Formula  Space group  Functional  Result
Mn3LaO4  Pm-3n  HSE06  volume of the conventional unit cell 212.8 Å³; number of formula units Z 2; volume per atom 13.30 Å³
Nb2V3Ta9  P1  PBEsol  unit cell volume 233.8 Å³; number of formula units Z 1
HgCdSe2  P3m1  PBE  unit cell volume 121.4 Å³; number of formula units Z 1; volume per atom 30.36 Å³
Hf3ZrGe4Sb4  I4mm  MS1  cell volume V 490.3 Å³; number of formula units Z 2
Cu6AlSn  P-6m2  GAM  unit cell volume (8 atoms) 110.9 Å³; volume per atom 13.87 Å³
PbSnTl2I6  P4/mmm  PBEsol  conventional cell volume 459.6 Å³; number of atoms in the cell 10; volume per atom 45.96 Å³
RuLuB4  Cmmm  PBE  unit cell volume (24 atoms) 236.9 Å³
InBAs2  P3m1  PET-OMat-S (machine-learned potential)  unit cell volume 166.5 Å³; number of atoms in the cell 8